Computed values

With r2SCAN, we obtain for Mn4Zn5Ga2 [#10] a volume of the unit cell of 160.8 Å³ and a number of atoms in the cell of 11.
Calculations on Sc5HfCu4 [#123] with PBEsol yield a conventional cell volume (Z = 1) of 176.5 Å³.
Calculations on Cu4MnSe4 [I-42m] with r2SCAN yield a unit cell volume (18 atoms) of 349.1 Å³.
With PBEsol, we obtain for AuAlS2 [#194] a cell volume V of 152.4 Å³ and a number of formula units Z of 2.
Calculations on Pd3TeSe [#146] with TM yield a unit cell volume (hexagonal axes) of 292.9 Å³ and a number of formula units Z of 3.
With LDA, we obtain for BN [P-6m2] a unit cell volume (4 atoms) of 34.41 Å³.
Calculations on Na4SrTe2F2 [#123] with PBE+D4 yield a unit cell volume (Z = 1) of 280.2 Å³ and a volume per atom of 31.13 Å³.
With r2SCAN, we obtain for Mn2FeMoO6 [R3] a unit cell volume (hexagonal axes) of 323.4 Å³, a number of atoms in the cell of 30 and a volume per atom of 10.78 Å³.
With BEEF-vdW, we obtain for TaNi5 [P-62m] a conventional cell volume of 72.17 Å³ and a number of formula units Z of 1.
With HISS, we obtain for ZrAu4 [#87] a cell volume of 178.7 Å³ and a number of atoms in the cell of 10.
With r2SCAN+U, we obtain for MnV2(PO4)2 [P21/c] a cell volume of 306.5 Å³ and a number of atoms in the cell of 26.
Calculations on ordered PbSe0.5Te0.5 [#166] with PBEsol yield a unit cell volume (hexagonal axes) of 369.6 Å³, a number of atoms in the cell of 12 and a volume per atom of 30.80 Å³.
With PBEsol, we obtain for RbIBr2 [C2/m] a unit cell volume (8 atoms) of 292.8 Å³ and a volume per atom of 36.60 Å³.
Calculations on AgNbWO6 [#113] with PET-OMAD-S (machine-learned potential) yield a unit cell volume (Z = 2) of 228.7 Å³.
With HSE06, we obtain for Ti3GeTe8 [#3] a cell volume V of 331.4 Å³ and a number of atoms in the cell of 12.
With r2SCAN, we obtain for Pt4AuSi [I4/mcm] a volume of the conventional unit cell of 734.9 Å³ and a number of atoms in the cell of 48.